Computed values

lanthanum aluminum germanide (space group P-6m2) | r2SCAN | volume of the conventional unit cell (3 atoms) 71.01 Å³
Y3CoAl3Si2 (space group P-62m) | PBE | volume of the conventional unit cell 170.0 Å³ | number of atoms in the cell 9
YZr2Sn (space group Cmcm) | r²SCAN+rVV10 | volume of the conventional unit cell (Z = 4) 407.2 Å³
TaNbCN (space group Imm2) | PET-MAD-S 1.6 (machine-learned potential) | volume of the conventional unit cell (Z = 4) 179.3 Å³
nickel (space group R-3m) | EAM (force field) | volume of the conventional unit cell (hexagonal axes) 98.58 Å³ | number of atoms in the cell 9
SrCa2NSb (space group P4/mmm) | r2SCAN | volume of the conventional unit cell 122.7 Å³ | number of formula units Z 1
CsKScInCl6 (space group R3) | PBEsol | volume of the conventional unit cell (hexagonal axes) 928.1 Å³ | number of atoms in the cell 30 | volume per atom 30.94 Å³
SnPtS2Se2 (space group P2/m) | rev-vdW-DF2 | volume of the conventional unit cell 131.4 Å³ | number of atoms in the cell 6 | volume per atom 21.89 Å³
TaMoCN (space group P3m1) | PET-OMat-S (machine-learned potential) | volume of the conventional unit cell 43.29 Å³ | number of atoms in the cell 4 | volume per atom 10.82 Å³
Mg2Sc6C (space group Fm-3m) | MS1 | volume of the conventional unit cell (Z = 4) 801.1 Å³ | volume per atom 22.25 Å³
TaVPt2Se8 (space group P-1) | rVV10 | volume of the conventional unit cell 272.9 Å³ | number of atoms in the cell 12
La2VMnS6 (space group Fm-3m) | PBEsol (remark: not the ground state) | volume of the conventional unit cell (40 atoms) 766.9 Å³
Hf2Ta3Si4 (space group P21/c) | r2SCAN | volume of the conventional unit cell 292.3 Å³ | number of formula units Z 2 | volume per atom 16.24 Å³
SiGe (space group I-4m2) | PBEsol | volume of the conventional unit cell 66.54 Å³ | number of atoms in the cell 4
MgCu3 (space group Pmmn) | PBEsol | volume of the conventional unit cell (Z = 2) 103.1 Å³ | volume per atom 12.89 Å³
Ga2AlP2As (space group P3m1) | GFN1-xTB (tight binding) | volume of the conventional unit cell 134.0 Å³ | number of atoms in the cell 6 | volume per atom 22.34 Å³
cubic strontium fluoride | PBE | volume of the conventional unit cell 204.6 Å³ | number of atoms in the cell 12
ScAgO2 (space group P63/mmc) | r2SCAN | volume of the conventional unit cell (8 atoms) 110.2 Å³
Ga6SnIO13F3 (space group Cm) | optB86b-vdW | volume of the conventional unit cell 520.8 Å³ | number of formula units Z 2
Fe2Co5Ni (space group I4/mmm) | PBEsol | volume of the conventional unit cell 169.1 Å³ | number of formula units Z 2 | volume per atom 10.57 Å³
CdZnSiGeAs4 (space group I-4) | PET-MAD-S 1.6+D3(BJ) (machine-learned potential) | volume of the conventional unit cell (16 atoms) 366.9 Å³
Ta3In3C2 (space group P-3m1) | r2SCAN | volume of the conventional unit cell 135.6 Å³ | number of atoms in the cell 8
InGaAl2N4 (space group P-42m) | PBE | volume of the conventional unit cell 97.95 Å³ | number of formula units Z 1
Ga3AlN3Sb (space group P3m1) | MACE-MPA-0 (machine-learned potential) (remark: doubtful: it relaxed to a cell whose proportions differ from the given one's by over 8%) | volume of the conventional unit cell (8 atoms) 117.4 Å³
Ru4Cu3NiP4 (space group P-43m) | HSEsol | volume of the conventional unit cell (Z = 1) 153.6 Å³
RuNi5Cu2 (space group P-6m2) | PBEsol | volume of the conventional unit cell (8 atoms) 89.22 Å³
VRhAu (space group I4mm) | PBEsol | volume of the conventional unit cell (Z = 2) 87.64 Å³ | volume per atom 14.61 Å³
Ti6PtAl2 (space group P-62m) | r2SCAN | volume of the conventional unit cell (9 atoms) 151.3 Å³ | volume per atom 16.81 Å³
LaGe2BiO6 (space group R-3m) | PET-OMat-S (machine-learned potential) | volume of the conventional unit cell (hexagonal axes, 30 atoms) 565.9 Å³ | volume per atom 18.86 Å³
hcp Al (space group P63/mmc) | PBEsol | volume of the conventional unit cell (2 atoms) 32.64 Å³
LaYPd2Ga2 (space group P-3m1) | PBEsol | volume of the conventional unit cell (Z = 1) 122.9 Å³ | volume per atom 20.49 Å³
TaAlB (space group Cmcm) | r2SCAN | volume of the conventional unit cell (Z = 4) 149.3 Å³